First-principles data

Pb3SnTe4 in R-3m by hybrid DFT (HSE06) (remark: doubtful) → electron effective mass m* 0.14 m0
AsCu₃KPRb₂ in No. 160 by N12 → volume 25.3 A^3/atom
rhombohedral N₃Na by DFT (r2SCAN) (remark: has imaginary modes) → lowest phonon frequency ω_min (imaginary shown as negative) -38 cm^-1, phonon cutoff frequency 2275 cm^-1, maximum ωLO(Γ) 2274 cm^-1
MgS in F-43m, (110) surface by r2SCAN+rVV10 → E_vac − E_VBM 6.61 eV